DFT results

r²SCAN predicts that Au1 Cu1 Ge2 Sr1 (I-4m2) has a lattice constant a of 4.377 Å, a lattice constant c of 10.43 Å, a density of 8.203 g/cm³, a mean distance to the nearest neighbour of 2.711 Å and a shortest distance between two atoms of 2.540 Å. r²SCAN predicts that Hf1 N4 Na2 U1 (P2/m) has a mean Bader basin volume (Na) of 8.6 Å³, a mean Bader basin volume (U) of 15.2 Å³, a mean Bader basin volume (Hf) of 11.2 Å³ and a mean Bader basin volume (N) of 16.5 Å³. r²SCAN gives SrPtAl (P4/nmm) a states at the Fermi level of 0.60 per eV per atom. r²SCAN gives Rb3KF4 (Pm-3m) a volume of 21.6 Å³/atom. r²SCAN predicts that As1 P1 Se2 Y4 (P2/m) has an interband ε2 (0.5 eV) of 3.8, an interband ε2 (0.75 eV) of 2.7, an interband ε2 (1 eV) of 6.6, an interband ε2 (1.25 eV) of 3.2, an interband ε2 (1.5 eV) of 1.7 and an interband ε2 (2 eV) of 1.0. PBEsol gives Co1 Pd1 W1 (Cmcm) a calculated band gap of 0.00 eV. HSE06 gives I6 Na1 V1 W1 (P42/m) a mean altermagnetic splitting in HSE06 of 0.046 eV. r²SCAN gives Pd1 S1 Sb1 (Pca21) an absorption of a small sphere in water (400 to 700 nm) of 14 μm²/μm³ and an absorption of a small sphere in water (700 to 1350 nm) of 6.1 μm²/μm³.